Simulation summary

Q: What does r2SCAN+rVV10 with HSE06 band edges give for the trigonal TiS2(0001)/rhombohedral Ga3PO7(11-20) interface?
A: The VBO (TiS2 − Ga3PO7) is 1.35 eV and the CBO (TiS2 − Ga3PO7) is -3.51 eV.

Task: estimate the r2SCAN+rVV10 with HSE06 band edges result for Fm-3m LiCl(100) on I41/a CaWO4(001).
Answer: VBO (LiCl − CaWO4) 0.600 eV and CBO (LiCl − CaWO4) 2.91 eV

Task: estimate the r2SCAN+rVV10 with HSE06 band edges result for the cubic LaAlO3(110)/rhombohedral MnTiO3(10-14) interface.
Answer: VBO (LaAlO3 − MnTiO3) -1.22 eV and CBO (LaAlO3 − MnTiO3) 0.30 eV

Q: What does r2SCAN+rVV10 with HSE06 band edges give for R-3c AlF3(01-12) on P42/mcm AgTaF6(001)?
A: The VBO (AlF3 − AgTaF6) is -3.40 eV and the CBO (AlF3 − AgTaF6) is 2.15 eV.

Task: estimate the r2SCAN+rVV10 with HSE06 band edges result for the cubic Be2C(111)/rhombohedral RbLuS2(0001) interface.
Answer: VBO (Be2C − RbLuS2) -1.36 eV and CBO (Be2C − RbLuS2) -2.68 eV

Task: estimate the r2SCAN+rVV10 with HSE06 band edges result for Pnma LaYO3(110) on P63cm YInO3(11-20).
Answer: VBO (LaYO3 − YInO3) 0.04 eV and CBO (LaYO3 − YInO3) 2.83 eV

Task: estimate the r2SCAN+rVV10 with HSE06 band edges result for P42/mcm AgTaF6(001) on Fm-3m Rb2PtCl6(100).
Answer: VBO (AgTaF6 − Rb2PtCl6) 0.06 eV and CBO (AgTaF6 − Rb2PtCl6) 2.24 eV

Q: What does r2SCAN+rVV10 with HSE06 band edges give for the orthorhombic FeP2(001)/orthorhombic LaRhO3(110) interface, coincidence cell 2?
A: The VBO (FeP2 − LaRhO3) is 1.09 eV and the CBO (FeP2 − LaRhO3) is 0.554 eV.

Task: estimate the r2SCAN+rVV10 with HSE06 band edges result for the rhombohedral Al2O3(0001)/rhombohedral MoS2(0001) interface.
Answer: VBO (Al2O3 − MoS2) -1.64 eV and CBO (Al2O3 − MoS2) 5.14 eV

Task: estimate the r2SCAN+rVV10 with HSE06 band edges result for the cubic TaRuSb(110)/tetragonal CdGeAs2(101) interface.
Answer: VBO (TaRuSb − CdGeAs2) -0.154 eV and CBO (TaRuSb − CdGeAs2) 0.639 eV

Task: estimate the r2SCAN+rVV10 with HSE06 band edges result for I4/mcm Ba3TiS5(001) on P4/nmm SnO(001).
Answer: VBO (Ba3TiS5 − SnO) -1.39 eV and CBO (Ba3TiS5 − SnO) 0.57 eV

Q: What does r2SCAN+rVV10 with HSE06 band edges give for the cubic LiF(100)/rhombohedral GaGeTe(0001) interface?
A: The VBO (LiF − GaGeTe) is -4.64 eV and the CBO (LiF − GaGeTe) is 6.40 eV.